Compound & Symmetry & Theory & Result \\
\hline
Cd$_{3}$ZnS$_{2}$Se$_{2}$ & No. 156 & PBEsol+U & volume of the conventional unit cell 198.9 Å³; number of formula units Z 1; volume per atom 24.86 Å³ \\
Tl2PbGeTe4 & I-42m & r2SCAN+rVV10 & unit cell volume 529.8 Å³; number of atoms in the cell 16 \\
Zr2NiAs4 & P-4m2 & hybrid DFT (HSE06) & unit cell volume 123.7 Å³; number of formula units Z 1 \\
NaPS$_{3}$ & No. 6 & r2SCAN+rVV10 & volume of the unit cell 106.7 Å³; number of atoms in the cell 5 \\
beta-B2O3 & Cmc21 & DFT (r2SCAN) & unit cell volume 149.7 Å³; number of formula units Z 4 \\
ZrAu$_{4}$ & No. 62 & DFT (r2SCAN) & cell volume 361.4 Å³; number of formula units Z 4 \\
Ga$_{2}$PAs & No. 11 & DFT (r2SCAN) & unit cell volume 173.6 Å³; number of formula units Z 2; volume per atom 21.70 Å³ \\
beta-Si3N4 & P63/m & hybrid DFT (HSE06) & unit-cell volume 145.2 Å³; number of atoms in the cell 14; volume per atom 10.37 Å³ \\